Calculations on SrYAgSe3 in P21/m with SevenNet-l3i5 (machine-learned potential) yield a conventional cell volume (12 atoms) of 321.5 Å³ and a volume per atom of 26.79 Å³. Calculations on Rh3Cu2Ag2 in Cmcm, no. 63 with r2SCAN yield a conventional cell volume (28 atoms) of 398.4 Å³. With r2SCAN+U, we obtain for NaLi2CeBr6 in R3, no. 146 a conventional cell volume (hexagonal axes, Z = 3) of 862.2 Å³. With r2SCAN, we obtain for BaSc11Zr4N16 in I4/mmm, no. 139 a conventional cell volume (Z = 2) of 775.0 Å³ and a volume per atom of 12.11 Å³.